formula	system	theory	remark	result
amorphous ZrO2	N on O's site, mean over sites, Fermi level at the valence band's top, against N2 molecules and O2 molecules	HSE	this method failed its lab check; a learned potential made the glass	formation energy (charge +1) 2.77 eV; formation energy (charge 0) 5.43 eV; formation energy (charge -1) 7.40 eV
a-Hf33.33O66.67	carbon on the oxygen site (CO), mean of the sampled sites, Fermi energy at the valence band edge, μC from graphite, other μ from molecular O2	r²SCAN	the same calculation in HSE06 failed its lab check; a learned potential made the glass	formation energy (charge +2) 3.69 eV; formation energy (charge +1) 5.74 eV; formation energy (charge 0) 8.02 eV; formation energy (charge -1) 10.56 eV; formation energy (charge -2) 13.04 eV
a-Ge33.33O66.67	molybdenum on the germanium site (MoGe), averaged over sites, EF = E_VBM, chemical potentials from bcc Mo and elemental Ge	r²SCAN	the same calculation in HSE06 failed its lab check; a learned potential made the glass	formation energy (charge +2) -3.74 eV; formation energy (charge +1) -2.39 eV; formation energy (charge 0) 0.47 eV; formation energy (charge -1) 4.41 eV
amorphous Sc2O3	Mg on Sc's site, mean over sites, Fermi level at the valence band's top, against hcp Mg and hcp Sc	r²SCAN	the same calculation in HSE06 failed its lab check; a learned potential made the glass	formation energy (charge 0) 4.46 eV; formation energy (charge -1) 4.70 eV
a-O75W25	phosphorus on the tungsten site (PW), mean over sites, Fermi level at the valence band's top, against black P and bcc W	r²SCAN	the same calculation in HSE06 failed its lab check; a learned potential made the glass	formation energy (charge 0) 2.15 eV; formation energy (charge -1) 2.63 eV; formation energy (charge -2) 5.30 eV
a-N18.18O45.45Si36.36	interstitial chlorine (Cl_i), mean of the individual site values, EF at the valence band top, Δμ = 0 relative to the Cl2 molecule	r²SCAN	the same calculation in HSE06 failed its lab check in oxides; a learned potential made the glass	formation energy (charge +1) 0.65 eV; formation energy (charge 0) 0.79 eV; formation energy (charge -1) 1.68 eV
a-Al28.57Mg14.29O57.14	titanium on the magnesium site (TiMg), site-averaged, EF = E_VBM, chemical potentials referenced to ω-Ti and hcp Mg	r²SCAN	the same calculation in HSE06 failed its lab check; a learned potential made the glass	formation energy (charge +2) -4.08 eV; formation energy (charge +1) -1.98 eV; formation energy (charge 0) 1.53 eV; formation energy (charge -1) 5.93 eV
amorphous SnO2	Nb on Sn's site, mean over sites, Fermi level at the valence band's top, against bcc Nb and grey Sn	r²SCAN	the same calculation in HSE06 failed its lab check; a learned potential made the glass; only 1 of 6 sites gave a value	formation energy (charge 0) -2.98 eV; formation energy (charge -1) -1.04 eV
a-La18.18O63.64Si18.18	hydrogen on the oxygen site (HO), avg. over sites, EF = 0 at the VBM, H2 and O2 molecule references	HSE	this method failed its lab check; a learned potential made the glass	formation energy (charge +1) 1.13 eV; formation energy (charge 0) 6.20 eV; formation energy (charge -1) 10.11 eV
a-Si0.4286N0.5714	zinc on the silicon site (ZnSi), averaged over sites, EF = E_VBM, μ_Zn from hcp Zn and μ_Si from elemental Si	r²SCAN	the same calculation in HSE06 failed its lab check in oxides; a learned potential made the glass	formation energy (charge 0) 4.98 eV; formation energy (charge -1) 5.07 eV; formation energy (charge -2) 5.72 eV
amorphous Al2O3	interstitial Au, mean over sites, Fermi level at the valence band's top, against fcc Au	r²SCAN	the same calculation in HSE06 failed its lab check; a learned potential made the glass	formation energy (charge +3) 1.21 eV; formation energy (charge +2) 1.32 eV; formation energy (charge +1) 1.39 eV; formation energy (charge 0) 3.94 eV; formation energy (charge -1) 6.15 eV
LiF	Schottky pair, rock-salt	RPA+ on r2SCAN's orbitals	-	formation energy (far apart and fully charged) 2.33 eV
amorphous indium-gallium-zinc-oxygen (14.3 at.% In, 14.3 at.% Ga, 14.3 at.% Zn and 57.1 at.% O)	H(O) defect, mean over sites, Fermi level at the valence band's top, against H2 molecules and O2 molecules	HSE	this method failed its lab check; a learned potential made the glass	formation energy (charge +1) 0.68 eV
a-Hf18.18La18.18O63.64	interstitial silver (Ag_i), averaged over sites, Fermi level at the valence band maximum, referenced to fcc Ag	r²SCAN	the same calculation in HSE06 failed its lab check; a learned potential made the glass	formation energy (charge +2) -0.51 eV; formation energy (charge +1) -0.21 eV; formation energy (charge 0) 3.12 eV; formation energy (charge -1) 5.86 eV
RbI	Schottky pair, rock-salt	RPA+ on HSE06's orbitals	-	formation energy (far apart and fully charged) 2.16 eV